optB88-vdW gives VCo3N (space group P4/mmm) (remark: another spin order may be lower) a magnetic moment per formula unit of 2.33 μB. r²SCAN predicts that Mg2IrGe2 (space group C2/m) has a total magnetic moment of 0.00 μB per formula unit. optB86b-vdW gives Ti2ZrCoRh2 (space group I4mm) a magnetic moment of 0.00 μB per formula unit. rev-vdW-DF2 predicts that Bi2GeTe4 (space group R-3m) has a magnetic moment of 0.00 μB/formula unit. r²SCAN gives BeS2 (space group Pa-3) a magnetic moment of 0.00 μB per formula unit. r2SCAN+rVV10 predicts that Bi2AuTe5 (space group R-3m) has a net moment of 0.00 μB/formula unit. r2SCAN+rVV10 predicts that Hg2RuBr8 (space group P-1) has a net moment m per formula unit of 0.00 Bohr magnetons. WC gives ScRuCo2C (space group P4/mmm) (remark: other calculations of this phase find no net moment) a magnetic moment per formula unit of 0.90 μB.